[r²SCAN] La3Pt4Si4 in No. 71: enthalpy of formation = -1.2 eV per atom
[GGA-PBEsol] CaBC in No. 187: enthalpy of formation = -0.2 eV per atom
[r2SCAN+U] AgFeCl6 in No. 10: enthalpy of formation = -0.7 eV per atom
[r²SCAN] LiZnSi2P in No. 160: enthalpy of formation = -0.2 eV per atom
[r²SCAN] Sr3RhO6 in No. 167: enthalpy of formation = -2.2 eV per atom
[r2SCAN+rVV10] Sr4C13P2 in No. 147: enthalpy of formation = -0.4 eV per atom
[PET-OMAD-S (machine-learned potential)] NaInSe2 in R-3m: enthalpy of formation = -0.8 eV per atom
[r2SCAN+D4] HfGeTe in P4/nmm: enthalpy of formation = -0.8 eV per atom